CmBN₂ [R-3c, rhombohedral] by r2SCAN meta-GGA -> field gradient Vzz (B) 2.70 ×10²¹ V/m², field gradient's asymmetry (B) 0.03, quadrupole coupling size (B) 2.65 MHz, highest NQR line (B) 1.33 MHz